Computed values

According to r2SCAN+rVV10, Rb4PoO (Cmcm) has an average QTAIM atomic volume of Rb of 31.0 Å^3, an average QTAIM atomic volume of Po of 70.7 Å^3 and an average QTAIM atomic volume of O of 21.6 Å^3.

According to r²SCAN, Sc₇SiS₅ (Cmcm) has an average QTAIM atomic volume of Sc of 11.9 Å^3, an average QTAIM atomic volume of Si of 33.2 Å^3 and an average QTAIM atomic volume of S of 24.7 Å^3.

At the r²SCAN level, Sc₃Hf₄TiN₈ (R3̄m) shows an average QTAIM atomic volume of Sc of 8.7 Å^3, an average QTAIM atomic volume of Hf of 10.7 Å^3, an average QTAIM atomic volume of Ti of 8.9 Å^3 and an average QTAIM atomic volume of N of 12.7 Å^3.

At the r²SCAN level, Na₂DyMoO₄(PO₄) (Ibca) shows an average QTAIM atomic volume of Na of 9.8 Å^3, an average QTAIM atomic volume of Dy of 12.6 Å^3, an average QTAIM atomic volume of Mo of 11.2 Å^3, an average QTAIM atomic volume of P of 2.7 Å^3 and an average QTAIM atomic volume of O of 17.3 Å^3.

According to r²SCAN, Y₂Ta₄Ga₃N₃ (C2/c) has an average QTAIM atomic volume of Y of 14.7 Å^3, an average QTAIM atomic volume of Ta of 14.7 Å^3, an average QTAIM atomic volume of Ga of 20.0 Å^3 and an average QTAIM atomic volume of N of 11.0 Å^3.

According to r2SCAN+rVV10, Y₄InTe₂Se (P2/m) has an average QTAIM atomic volume of Y of 17.2 Å^3, an average QTAIM atomic volume of In of 39.9 Å^3, an average QTAIM atomic volume of Te of 40.7 Å^3 and an average QTAIM atomic volume of Se of 33.8 Å^3.

According to r²SCAN, Ca₂Au₇Ga (P4̄m2) has an average QTAIM atomic volume of Ca of 13.8 Å^3, an average QTAIM atomic volume of Au of 23.8 Å^3 and an average QTAIM atomic volume of Ga of 15.3 Å^3.

At the r²SCAN level, Sc8NSe3S3 (R-3m) shows an average QTAIM atomic volume of Sc of 12.5 Å^3, an average QTAIM atomic volume of N of 16.2 Å^3, an average QTAIM atomic volume of Se of 30.3 Å^3 and an average QTAIM atomic volume of S of 26.7 Å^3.

At the r²SCAN level, Pb₂Rh₂O₇ (Fd3̄m) shows an average QTAIM atomic volume of Pb of 15.4 Å^3, an average QTAIM atomic volume of Rh of 11.3 Å^3 and an average QTAIM atomic volume of O of 11.1 Å^3.

According to r2SCAN+rVV10, GaH₂P₃O₁₀·2H₂O (P2/c) has an average QTAIM atomic volume of Ga of 6.5 Å^3, an average QTAIM atomic volume of H of 1.8 Å^3, an average QTAIM atomic volume of P of 2.8 Å^3 and an average QTAIM atomic volume of O of 16.3 Å^3.

At the r²SCAN level, aluminium diboride (AlB₂) (P6/mmm) shows an average QTAIM atomic volume of Al of 4.3 Å^3 and an average QTAIM atomic volume of B of 10.5 Å^3.

At the r²SCAN level, La2RhZn16 (R3m) shows an average QTAIM atomic volume of La of 22.2 Å^3, an average QTAIM atomic volume of Rh of 18.7 Å^3 and an average QTAIM atomic volume of Zn of 15.3 Å^3.

At the r2SCAN+rVV10 level, WMo₂Se₂S₄ (P3m1) shows an average QTAIM atomic volume of W of 12.9 Å^3, an average QTAIM atomic volume of Mo of 13.0 Å^3, an average QTAIM atomic volume of Se of 23.0 Å^3 and an average QTAIM atomic volume of S of 22.6 Å^3.

According to r²SCAN, CaMg₁₁Ag (C2/m) has an average QTAIM atomic volume of Ca of 17.5 Å^3, an average QTAIM atomic volume of Mg of 16.3 Å^3 and an average QTAIM atomic volume of Ag of 66.8 Å^3.

At the r²SCAN level, Co5Si3 (P63/mcm) shows an average QTAIM atomic volume of Co of 11.1 Å^3 and an average QTAIM atomic volume of Si of 10.6 Å^3.

According to r²SCAN, Sr₂PdTiO₆ (I4/m) has an average QTAIM atomic volume of Sr of 15.4 Å^3, an average QTAIM atomic volume of Pd of 10.3 Å^3, an average QTAIM atomic volume of Ti of 6.7 Å^3 and an average QTAIM atomic volume of O of 12.0 Å^3.

According to r²SCAN, Ca(BF₄)₃ (P6₃/m) has an average QTAIM atomic volume of Ca of 11.3 Å^3, an average QTAIM atomic volume of B of 1.0 Å^3 and an average QTAIM atomic volume of F of 14.7 Å^3.

According to r²SCAN, Ra₃Re₂O₉ (R3̄m) has an average QTAIM atomic volume of Ra of 24.3 Å^3, an average QTAIM atomic volume of Re of 9.7 Å^3 and an average QTAIM atomic volume of O of 12.8 Å^3.

According to r²SCAN, Zr₃Fe₄Sn₄ (Pnma) has an average QTAIM atomic volume of Zr of 15.7 Å^3, an average QTAIM atomic volume of Fe of 14.7 Å^3 and an average QTAIM atomic volume of Sn of 23.3 Å^3.

According to r²SCAN, LaFe₂SiC (Cmcm) has an average QTAIM atomic volume of La of 18.9 Å^3, an average QTAIM atomic volume of Fe of 12.8 Å^3, an average QTAIM atomic volume of Si of 17.8 Å^3 and an average QTAIM atomic volume of C of 13.2 Å^3.

At the r2SCAN+rVV10 level, InGeTe (R3̄m) shows an average QTAIM atomic volume of In of 24.8 Å^3, an average QTAIM atomic volume of Ge of 26.3 Å^3 and an average QTAIM atomic volume of Te of 42.1 Å^3.

According to r²SCAN, CsY(CO₃)₂ (C2/c) has an average QTAIM atomic volume of Cs of 32.1 Å^3, an average QTAIM atomic volume of Y of 12.4 Å^3, an average QTAIM atomic volume of C of 3.0 Å^3 and an average QTAIM atomic volume of O of 15.3 Å^3.

According to r²SCAN, Ta₃BC₂ (I4/mmm) has an average QTAIM atomic volume of Ta of 11.1 Å^3, an average QTAIM atomic volume of B of 11.6 Å^3 and an average QTAIM atomic volume of C of 11.7 Å^3.

At the r2SCAN+rVV10 level, MnSbSe3 (Pnma) shows an average QTAIM atomic volume of Mn of 11.3 Å^3, an average QTAIM atomic volume of Sb of 23.6 Å^3 and an average QTAIM atomic volume of Se of 28.1 Å^3.